Computed values

| Crystal | Symmetry | Case | Method | Remark | Result |
|---|---|---|---|---|---|
| Sc₆Rh₅Si | Cmmm | - | r2SCAN | - | plasma frequency 3.81 eV; rms Fermi velocity 5.13 ×10⁵ m/s; resistivity times mean free path 18.4 ×10⁻¹⁶ Ω m²; lowest plasma frequency 3.56 eV; highest plasma frequency 4.00 eV; resistivity times mean free path along best axis 17.1 ×10⁻¹⁶ Ω m² |
| P-42m AgIn5Se8(001) on C2/m Sb2AsS2(20-1) | - | - | r²SCAN+rVV10 with HSE06 band edges | - | valence offset (film less substrate) -0.85 eV; conduction offset (film less substrate) -0.27 eV |
| BiAl₂S₄ | P4/nnc | hole carriers | r²SCAN + spin-orbit coupling | - | Seebeck coefficient at 600 K (doping 1e+18 per cm³) 695 μV/K; Seebeck coefficient at 600 K (doping 1e+19 per cm³) 496 μV/K; Seebeck coefficient at 600 K (doping 1e+20 per cm³) 300 μV/K; Seebeck coefficient at 600 K (doping 1e+21 per cm³) 114 μV/K |
| ordered Hf₀.₅Ti₀.₅Ni | R3̄m | - | r2SCAN | - | field gradient Vzz (Hf) -24.4 ×10²¹ V/m²; field gradient's asymmetry (Hf) 0.00; quadrupole coupling size (Hf) 1990 MHz; highest NQR line (Hf) 426 MHz; field gradient Vzz (Ti) 7.56 ×10²¹ V/m²; field gradient's asymmetry (Ti) 0.00 |
| SnMoO₂ | P2/c | - | r²SCAN+U+rVV10 | - | net moment 0.00 μB/atom |
| Cu₂Si | I4₁/amd | - | r2SCAN | - | width of hyperbolic range 0.00 eV; mean interband ε2 from 800 to 2500 nm 50 |
| ordered In₀.₂₅Ga₀.₇₅Sb | Pm | - | HSE06 | - | energy of formation -0.22 eV/atom |
| Sn3MoO6 | P21/c | - | r²SCAN+rVV10 | - | density 6.02 g/cm³; energy above competing phases 34 meV/atom; cohesive energy 5.13 eV/atom; states at Fermi level 0.06 per eV per atom |
| HfSnO₄ | I4̄m2 | - | r2SCAN | - | mean electron mass 0.45 m_e |
| NiGa on Cd2SeTe(001) | - | - | r2SCAN | - | interface energy 1.05 J/m² |
| FeCrO2Cl2 | Pmm2 | - | r²SCAN+U+rVV10 | - | hole mass within layers 0.91 m_e; hole density of states mass 2.5 m_e; effective density of valence states at 300 K 1e+20 per cm³; distance to the next valence band of its spin 0.38 eV; distance to the valence top of the other spin 0.91 eV |
| Rb₂Tl₂RhO₆ | C2/m | - | HSE06 | - | theoretical least direct gap 0.74 eV |
| V₂₀PTe₁₅ | Pm | - | PBEsol | - | density 7.11 g/cm³; energy above competing phases 38 meV/atom; states at Fermi level 0.49 per eV per atom |
| AgCuGeSe₃ | Cc | negative charge carriers (e⁻) | HSE06 + spin-orbit coupling | - | highest power factor over relaxation time (300 K) 2.4 ×10¹⁰ W/(m K² s); highest power factor over relaxation time (600 K) 8.9 ×10¹⁰ W/(m K² s); highest power factor over relaxation time (900 K) 17 ×10¹⁰ W/(m K² s) |
| C₁₆H₂₂La₂O₁₄P₄ | P1̄ | - | r²SCAN+rVV10 | - | volume 10.1 Å³/atom |
| Mg₄Ga₂BiSbN₈ | Pm | - | optPBE-vdW | - | energy of mixing from Mg2GaSbN4 and Mg2GaBiN4 in the Pmc21 structure 1.577 meV/atom |
| W₂Cu | Fmmm | - | PBEsol | - | transverse speed of sound in a polycrystal 2.325 km/s; elastic Debye temperature 319.4 K |
| Zr2TiPd4Sb4 | I-42m | - | r2SCAN | - | hole mass (in the ab plane) 0.42 m_e |
| C15 Laves phase CeRh₂ | - | - | r2SCAN | - | permittivity at 633 nm (ε1) -6.4; permittivity at 633 nm (ε2) 29 |
| Cr₂ZrSe₄ | C2/m | - | r2SCAN | - | net moment 1.08 μB/atom |
| SrV₂(P₂O₇)₂ | P1̄ | - | r²SCAN+U | - | net moment 0.19 μB/atom |
| Ni2B | I4/mcm | dilute Al solute | r2SCAN | it replaces Ni | heat of solution at saturation 0.32 eV; change of volume 3.1 Å³ per solute atom |
| Y₅ScSb₆ | C2/m | under biaxial strain of -1.5% in the (001) plane | PBEsol | - | volume 27.6 Å³/atom |
| La₈Ru₂Zn | C2/m | - | r2SCAN | - | mean Bader charge (La) 0.52 e; mean Bader charge (Ru) -1.73 e; mean Bader charge (Zn) -0.70 e |
| R3̄m Y₂C(101̄4) grown on I4̄2d CdSnAs₂(110) | - | - | r²SCAN+rVV10 | - | shortest distance across 2.02 Å; interface dipole -1.71 eV |
| Mn2PtS6 | C2/m | - | r²SCAN+rVV10 | - | mean phonon frequency (Mn) 230 cm-1; mean phonon frequency (Pt) 148 cm-1; mean phonon frequency (S) 270 cm-1 |
| Ca6NbO8 | Fm-3m | - | HSE06 | - | theoretical band gap 1.30 eV |
| Ca₃ZnO | R3̄m | Al incorporated on the Zn sublattice (Al_Zn), substitution level 1/7 | HSE06 | - | substitution energy -0.40 eV |
| C₁₄H₆CaCuN₂O₈ | P2₁/c | - | HSE06 | - | sizes of the largest moments within atomic spheres (Cu) 0.72 μB |
| TiCo₄Al₃ | I4/mmm | - | r2SCAN | - | states at the Fermi level 0.25 per eV per atom |
| ordered Mg₀.₅Hg₀.₅Te | I4̄2d | - | r²SCAN+rVV10 | - | electrons per atom (filled shells, Hg 5d) 10; band centre from the valence band top (filled shells, Hg 5d) -6.51 eV; electrons per atom (filled shells, Te 5s) 1.9; band centre from the valence band top (filled shells, Te 5s) -10.71 eV; electrons per atom (filled shells, Te 5p) 5.1; band centre from the valence band top (filled shells, Te 5p) -1.86 eV |
| Co2Pt3 | R-3m | on the lattice of Ir2Pt3 | r2SCAN | - | mean distance to the nearest neighbour 2.646 Å; mean distance from the Co site to its 12 nearest neighbours 2.689 Å |